| Compound | Symmetry | Functional | Result |
|---|---|---|---|
| Ba4Zn | I4/mmm, tetragonal | GGA-PBEsol | frequency of the lowest Γ-point optical mode (negative values denote imaginary frequencies) 28.18 cm-1 |
| CsCl-type GdAl | Pm-3m, cubic | r2SCAN meta-GGA | bulk elastic modulus 62 GPa |